DFT results

Ga1 La1 Zn2 in P6$_{3}$/mmc was studied in r2SCAN meta-GGA, where its ΔE$_{f}$ equals -0.46 eV/atom. I6 Sn2 V1 in C2/m was studied in r2SCAN+U+rVV10, where its ΔE$_{f}$ equals -0.59 eV/atom. Within r2SCAN meta-GGA, Ba3 Ga4 Mg4 in Immm is found to have a ΔE$_{f}$ of -0.32 eV/atom. Within r2SCAN meta-GGA, O6 Ra2 Re1 Sc1 in Fm-3m is found to have a ΔE$_{f}$ of -2.85 eV/atom. Within DFT (PBEsol), AlHfPd2 in P4/mmm is found to have a ΔE$_{f}$ of -0.78 eV/atom. Within SevenNet-0 (machine-learned potential), C3 Hf4 S1 in Cmmm is found to have a ΔE$_{f}$ of -1.16 eV/atom. Cl3 In1 Tl2 in Cmcm was studied in r2SCAN+rVV10, where its ΔE$_{f}$ equals -1.11 eV/atom. Cd2 Mg1 S3 in Cmc2$_{1}$ was studied in r2SCAN+rVV10, where its ΔE$_{f}$ equals -1.07 eV/atom.